DFT results

Fe2CaO4 (P21, monoclinic) by r2SCAN+U -> net moment per formula unit 0.00 μB
Mn3Cu2O8 (C2/m, monoclinic) by GGA-PBE -> net moment per formula unit 7.00 μB
FeSi2 (I4/mmm, tetragonal) by PBEsol+SOC (remark: another spin order may be lower) -> net moment per formula unit 0.74 μB
Na2CuO2 (Immm) by GGA-PBE (remark: other calculations of this phase find no net moment) -> net moment per formula unit 0.95 μB